Calculated properties

At the DFT-r2SCAN level, Sr3GeO5 in I4/mcm shows a me* in the ab plane of 0.44 m₀ and an electron effective mass along c of 0.39 m₀. At the DFT-r2SCAN level, ScPt5 in C2/m shows an ε″ (interband, 3 eV) of 19 and an ε″ (interband, 5 eV) of 8.2.